Simulation summary

Q: What does MACE-MPA-0 (machine-learned potential) give for HgGaAsTe (Cm, No. 8)?
A: The unit cell volume is 239.3 Å³ and the number of atoms in the cell is 8.

Task: estimate the PET-OMat-S (machine-learned potential) result for CaYAgAl (F-43m, No. 216).
Answer: unit cell volume 397.3 Å³ and number of formula units Z 4

Task: estimate the r2SCAN result for Pt4Cd3Al (Fmmm, No. 69).
Answer: unit-cell volume 523.6 Å³ and number of atoms in the cell 32

Q: What does r2SCAN give for ZrCo2P2 (P-3m1, No. 164)?
A: The unit cell volume (Z = 1) is 69.56 Å³.

Q: What does r2SCAN give for Fe6GaAl (P4/mmm)?
A: The unit cell volume is 96.56 Å³, the number of formula units Z is 1 and the volume per atom is 12.07 Å³.

Task: estimate the mBEEF result for K2N3Br (P4/mbm).
Answer: volume of the conventional unit cell (Z = 2) 266.4 Å³

Task: estimate the rVV10 result for AsSI (P21/m, No. 11).
Answer: unit cell volume 179.2 Å³ and number of atoms in the cell 6

Q: What does PBEsol give for CdMgTe2 (P3m1)?
A: The volume of the conventional unit cell is 135.1 Å³ and the number of formula units Z is 1.